Task: estimate the r²SCAN with HSE06 band edges result for O_N in cubic Zn4P6ON12 (I-43m, no. 217) (chemical potential limit: equilibrium with host decomposition phases).
Answer: charge-state +1 formation energy (EF at the VB maximum) -1.70 eV, charge-state 0 formation energy (EF at the VB maximum) 2.00 eV and charge-state -1 formation energy (EF at the VB maximum) 6.34 eV

Q: What does r²SCAN give for orthorhombic ZnSnAsP (I212121, no. 24)?
A: The square root of the a-axis mean-square displacement of Zn at 298 K is 0.107 Å, the square root of the b-axis mean-square displacement of Zn at 298 K is 0.106 Å, the rms thermal displacement of Zn atoms parallel to c at 298 K is 0.107 Å, the square root of the a-axis mean-square displacement of Sn at 298 K is 0.093 Å, the square root of the b-axis mean-square displacement of Sn at 298 K is 0.092 Å and the rms thermal displacement of Sn atoms parallel to c at 298 K is 0.092 Å.

Q: What does r²SCAN give for tetragonal MgCrPd14 (P4/mmm, no. 123) (remark: metallic, and in good metals electrons carry most of the heat)?
A: The K/G is 3.32, the speed of longitudinal sound waves is 4.66 km/s, the sound velocity vT (shear mode) is 2.16 km/s, the Debye velocity is 2.43 km/s, the TD is 294 K and the minimum lattice contribution to the thermal conductivity is 0.83 W/m-K.

Task: estimate the r²SCAN+U+rVV10 result for MoSeCl3 (C2/c).
Answer: electric field gradient Vzz at Mo -4.78 ×10²¹ V/m², ηQ(Mo) 0.59, Mo quadrupolar coupling constant CQ (absolute value) 2.54 MHz, highest NQR transition frequency for Mo 0.721 MHz, electric field gradient Vzz at Se 27.4 ×10²¹ V/m² and ηQ(Se) 0.22

Q: What does r²SCAN give for Li5Nb6O18 (P1)?
A: The dNN(Nb–O) is 1.84 Å and the dNN(Li–O) is 1.97 Å.

Task: estimate the r²SCAN+rVV10 shifted to the HSE06 gap result for SrYb2SbBr3 (P4/mmm).
Answer: refractive index n (λ → ∞) 2.41, clamped-ion dielectric permittivity ε(∞) 5.82, n(589 nm) 2.40, optical birefringence (λ → ∞) 0.230, double refraction for 589 nm light 0.064 and direct absorption onset at α = 1 μm⁻¹ 1.72 eV

Q: What does r²SCAN+rVV10 with HSE06 band edges give for V_H in monoclinic C6H7NO2S (Pc, no. 7) (2a site at (0.93, 0.14, 0.53))?
A: The number of unpaired electrons in the +1 charge state is 0.00, the number of unpaired electrons in the 0 charge state is 1 and the number of unpaired electrons in the -1 charge state is 0.00.

Task: estimate the r²SCAN result for Ca2Pt2Bi (C2/c).
Answer: C46 1.0 GPa

Task: estimate the r²SCAN+rVV10 result for tetragonal CaPbTe2 (P4/mmm, no. 123).
Answer: theoretical density 6.26 g/cc, energy relative to the most stable decomposition products 8 meV per atom and atomization energy per atom 3.76 eV/atom

Task: estimate the HSE result for Gd6PuO12 (R-3).
Answer: calculated direct gap Eg^dir 2.77 eV

Q: What does r²SCAN give for cubic Y4IrAl12 (Im-3m, no. 229)?
A: The N(EF) is 0.27 per eV per atom.

Q: What does PET-OMat-S (machine-learned potential) give for In2BP2Sb (P3m1)?
A: The frequency of the lowest Γ-point optical mode (negative values denote imaginary frequencies) is 39.59 cm⁻¹.

Task: estimate the r²SCAN result for the (011) surface of LiPr2TaO6 (P21/c) (remark: perhaps lowered by a distortion).
Answer: surface energy γ 1.22 J m⁻²

Task: estimate the r²SCAN result for trigonal BaZnO2 (P3121, no. 152) (uniaxially strained by -3.6% along [0001]).
Answer: calculated Eg 3.00 eV

Q: What does r²SCAN+rVV10 give for NbSeS (R3m)?
A: The avg. Bader charge (Nb) is 1.63 e, the avg. Bader charge (Se) is -0.72 e and the avg. Bader charge (S) is -0.91 e.

Q: What does r²SCAN+rVV10 with HSE06 band edges give for H_i in orthorhombic BaCaMgSbP (Cmc21, no. 36)?
A: The E(1+/1-) - E_VBM is 0.57 eV and the E_CBM - E(1+/1-) is 0.73 eV.